{"formula": "LuCo3", "sg": "R-3m", "xc": "DFT (LDA)", "spin moment of Lu [μB]": 0.05, "spin moment of Co [μB]": 0.75}